DFT results

Task: estimate the r2SCAN+U+rVV10 result for VI2Br (space group Amm2).
Answer: energy of formation -0.70 eV/atom